Calculated properties

Fr2PbF8 in C2/m by r2SCAN + SOC → hole-band spin splitting 0.00 meV, valence-band linear Rashba/Dresselhaus spin-splitting coefficient 0.00 eV Å, energy separation of the spin-split conduction bands 0.00 meV, spin-splitting strength α in the conduction band 0.00 eV Å
Ca2PbCdCl8 in P2/m by r2SCAN + SOC → hole-band spin splitting 0.00 meV, valence-band linear Rashba/Dresselhaus spin-splitting coefficient 0.00 eV Å, energy separation of the spin-split conduction bands 0.00 meV, spin-splitting strength α in the conduction band 0.00 eV Å
NaCaBr2Cl in Cmcm by r2SCAN + SOC → hole-band spin splitting 0.00 meV, valence-band linear Rashba/Dresselhaus spin-splitting coefficient 0.00 eV Å, energy separation of the spin-split conduction bands 0.00 meV, spin-splitting strength α in the conduction band 0.00 eV Å
Cs4Na2ScGaF12 in R-3m by r2SCAN + SOC → hole-band spin splitting 0.00 meV, valence-band linear Rashba/Dresselhaus spin-splitting coefficient 0.00 eV Å, energy separation of the spin-split conduction bands 0.00 meV, spin-splitting strength α in the conduction band 0.00 eV Å
K2SrBe2Cl8 in R-3m by r2SCAN + SOC → hole-band spin splitting 0.00 meV, valence-band linear Rashba/Dresselhaus spin-splitting coefficient 0.00 eV Å, energy separation of the spin-split conduction bands 0.00 meV, spin-splitting strength α in the conduction band 0.00 eV Å
YAgF4 in P4/mmm by r2SCAN + SOC → hole-band spin splitting 0.00 meV, valence-band linear Rashba/Dresselhaus spin-splitting coefficient 0.00 eV Å, energy separation of the spin-split conduction bands 0.00 meV, spin-splitting strength α in the conduction band 0.00 eV Å
CsLaTeS in R3m by r2SCAN + SOC → hole-band spin splitting 0.00 meV, energy separation of the spin-split conduction bands 0.00 meV, spin-splitting strength α in the conduction band 0.06 eV Å
Ba2SrCaSb2O in Immm by r2SCAN + SOC → hole-band spin splitting 0.00 meV, valence-band linear Rashba/Dresselhaus spin-splitting coefficient 0.00 eV Å, energy separation of the spin-split conduction bands 0.00 meV, spin-splitting strength α in the conduction band 0.00 eV Å